DFT (r2SCAN) predicts that trigonal AcHf2N3 in P-3m1 has a unit cell volume (6 atoms) of 84.06 Å³.

DFT (r2SCAN) predicts that tetragonal UNCl in P4/nmm has a volume of the conventional unit cell (6 atoms) of 108.9 Å³ and a volume per atom of 18.15 Å³.

DFT (r2SCAN) gives tetragonal SrPdSn3 in I4mm a volume of the conventional unit cell of 263.4 Å³ and a number of atoms in the cell of 10.

DFT (r2SCAN) gives tetragonal La2Ni2AlSi in P4mm a volume of the unit cell of 126.1 Å³, a number of atoms in the cell of 6 and a volume per atom of 21.01 Å³.

SevenNet-l3i5 (machine-learned potential) gives orthorhombic KLaSn2O6 in Amm2 a unit-cell volume (20 atoms) of 276.8 Å³.

hybrid DFT (HSE06) predicts that MgVF6 in Cm has a volume of the unit cell of 673.8 Å³ and a number of atoms in the cell of 48.

MACE-MPA-0 (machine-learned potential) gives tetragonal MgLaYAl in P42/mmc a unit-cell volume (Z = 2) of 217.0 Å³ and a volume per atom of 27.13 Å³.

PET-MAD-S 1.6+D3(BJ) (machine-learned potential) predicts that monoclinic AlB5N5P in Cm has a volume of the conventional unit cell of 279.0 Å³ and a number of atoms in the cell of 24.

optB86b-vdW gives A15 Ti3Au a unit cell volume (8 atoms) of 130.0 Å³ and a volume per atom of 16.25 Å³.

DFT (r2SCAN) gives orthorhombic Na5NiO3Se in Pmc21 a unit cell volume (20 atoms) of 333.2 Å³ and a volume per atom of 16.66 Å³.

DFT (r2SCAN) predicts that tetragonal Mg3Cu2H in I4/mmm has a volume of the unit cell of 170.6 Å³ and a number of formula units Z of 2.

hybrid DFT (HSE06) predicts that W2MoPt in P4/mmm has a cell volume V (4 atoms) of 61.49 Å³.